Calculated properties

PBEsol predicts that B2 AlRu has a volume of the conventional unit cell of 26.36 Å³ and a number of formula units Z of 1. rVV10 gives AsTe (I4/mmm) a unit cell volume of 231.3 Å³, a number of formula units Z of 4 and a volume per atom of 28.92 Å³. PBE+D3(BJ) predicts that WTiMo2Te8 (Pm) has a unit cell volume of 290.4 Å³, a number of atoms in the cell of 12 and a volume per atom of 24.20 Å³. PBE predicts that TaNbAsP (Cm) has a unit cell volume of 402.8 Å³, a number of formula units Z of 6 and a volume per atom of 16.78 Å³.